{"compound": "WSe2 monolayer supported on Ru(10-10)", "method": "r²SCAN+rVV10", "unrelaxed work of separation W_sep [J/m^2]": 1.323, "equilibrium interlayer distance deq [Å]": 2.315, "work function Φ of the contact [eV]": 4.827, "E_vac(with sheet) − E_vac(without sheet) [eV]": -0.518}
{"compound": "monolayer ZrS2 on As(01-12)", "method": "r²SCAN+rVV10", "unrelaxed work of separation W_sep [J/m^2]": 0.350, "equilibrium interlayer distance deq [Å]": 3.25, "work function Φ of the contact [eV]": 4.65}
{"compound": "α-In2Se3 monolayer (octahedral In down) supported on TaC(100)", "method": "r²SCAN+rVV10", "remark": "the sheet didn't stay whole", "unrelaxed work of separation W_sep [J/m^2]": 1.395, "equilibrium interlayer distance deq [Å]": 2.776, "work function Φ of the contact [eV]": 3.642}
{"compound": "Sb2Te3 monolayer supported on Ag(111)", "method": "r²SCAN+rVV10", "unrelaxed work of separation W_sep [J/m^2]": 0.833, "equilibrium interlayer distance deq [Å]": 2.64, "work function Φ of the contact [eV]": 4.60, "E_vac(with sheet) − E_vac(without sheet) [eV]": -0.355}
{"compound": "PtSe2 monolayer supported on Zn(0001)", "method": "r²SCAN+rVV10", "unrelaxed work of separation W_sep [J/m^2]": 0.572, "equilibrium interlayer distance deq [Å]": 2.931, "work function Φ of the contact [eV]": 4.283, "E_vac(with sheet) − E_vac(without sheet) [eV]": 0.405}
{"compound": "MoSe2 monolayer supported on CuZn(110)", "method": "r²SCAN+rVV10", "unrelaxed work of separation W_sep [J/m^2]": 0.707, "equilibrium interlayer distance deq [Å]": 2.61, "work function Φ of the contact [eV]": 4.82, "E_vac(with sheet) − E_vac(without sheet) [eV]": -0.410}
{"compound": "WSe2 monolayer supported on ZrC(100)", "method": "r²SCAN+rVV10", "unrelaxed work of separation W_sep [J/m^2]": 0.521, "equilibrium interlayer distance deq [Å]": 3.16, "work function Φ of the contact [eV]": 4.10, "E_vac(with sheet) − E_vac(without sheet) [eV]": -0.0323}
{"compound": "PbI2 monolayer supported on TiN(100)", "method": "r²SCAN+rVV10", "unrelaxed work of separation W_sep [J/m^2]": 0.375, "equilibrium interlayer distance deq [Å]": 3.266, "work function Φ of the contact [eV]": 2.845, "E_vac(with sheet) − E_vac(without sheet) [eV]": 0.622}